DFT results

| formula | space group | functional | result |
|---|---|---|---|
| CuGe$_2$As$_3$ | Imm2, No. 44 | DFT (r2SCAN) | unit cell volume 264.1 Å³; number of atoms in the cell 12; volume per atom 22.01 Å³ |
| Rb$_5$AgAs$_2$ | R-3m, No. 166 | DFT-PBEsol | unit cell volume (hexagonal axes, 24 atoms) 844.6 Å³; volume per atom 35.19 Å³ |
| InCuAl2O4 | P-6m2 | DFT-PBE | unit cell volume (8 atoms) 89.63 Å³ |
| CoNiSi4 | C2/m | DFT-PBE | unit cell volume 311.6 Å³; number of formula units Z 4; volume per atom 12.98 Å³ |